Crystal	Space group	Theory	Result
La3P2Se	C2/m	DFT-r2SCAN	cell volume 336.7 Å³; number of formula units Z 2
Co₂FeCd	P4/mmm	DFT-PBE	unit cell volume (Z = 1) 53.37 Å³
ε-ZrH2	I4/mmm	DFT (LDA)	conventional cell volume 52.73 Å³; number of formula units Z 2
Pb₂ReO₅	C2/m	DFT-PBEsol	conventional cell volume 504.0 Å³; number of atoms in the cell 32
Hg₂Zn₃SeS₃Te	Pm	PET-OMAD-S (machine-learned potential)	unit-cell volume 478.5 Å³; number of atoms in the cell 20; volume per atom 23.93 Å³
Ba₃Ga₃Si	Imm2	DFT-r2SCAN	cell volume 447.3 Å³; number of atoms in the cell 14
Sr2GaSi2	C2/m	DFT-r2SCAN	unit cell volume (Z = 4) 512.4 Å³; volume per atom 25.62 Å³
InAu₂Sb	P4/mmm	DFT (LDA)	cell volume V 87.89 Å³; number of formula units Z 1
SO₃	P6₃22	DFT-r2SCAN	unit-cell volume 59.54 Å³; number of atoms in the cell 8
CoCu₇	P6̄m2	EAM (force field)	cell volume 95.00 Å³; number of formula units Z 1
TlInP₂	R3m	DFT-r2SCAN	cell volume V (hexagonal axes, 12 atoms) 319.9 Å³; volume per atom 26.66 Å³
Hf₃Pd₄P₃	Pnma	DFT-r2SCAN	cell volume V (40 atoms) 620.8 Å³
CoPd	R-3m	EAM (force field)	conventional cell volume (hexagonal axes) 79.26 Å³; number of atoms in the cell 6; volume per atom 13.21 Å³
Zr₂SnSe₃Te₃	P3m1	r²SCAN+rVV10	unit cell volume 260.7 Å³; number of formula units Z 1
AlGa₃S₂Se₄	P1	PET-MAD-S 1.6 (machine-learned potential)	cell volume 242.9 Å³; number of formula units Z 1; volume per atom 24.29 Å³
Mg₂GeO₄	Cmc2₁	DFT-r2SCAN	conventional cell volume 262.4 Å³; number of atoms in the cell 28; volume per atom 9.371 Å³